Calculated properties

Task: estimate the r2SCAN result for β-GaO(OH).
Answer: lattice thermal conductivity along the most conductive direction at 300 K (BTE, r2SCAN) 17.12 W m-1 K-1

Task: estimate the r2SCAN+rVV10 result for MgIn<sub>2</sub>SnAs<sub>4</sub> in I-42m, #121.
Answer: lattice thermal conductivity along the most conductive direction at 300 K (BTE, r2SCAN) 12.66 W m-1 K-1